Computed values

| Formula | Space group | Theory | Electron DOS effective mass [m_e] | Effective density of states in the conduction band at room temperature [per cm³] | E_CB2 − E_CB1 [eV] | m_h* [m_e] | m_dh* [m_e] | 300 K effective density of valence-band states N_V [per cm³] |
|---|---|---|---|---|---|---|---|---|
| C₂₀H₁₉N | P1̄, triclinic | r2SCAN+rVV10 | 6.0 | 3.7e+20 | 0.03 | 8.3 | 14 | 1.4e+21 |